Simulation summary

formula  functional  interface energy [J/m²]
ZrNi₂Si₂/diamond(110) stack  r²SCAN  4.18
YGa₆/GaAs(100) stack  r²SCAN  0.27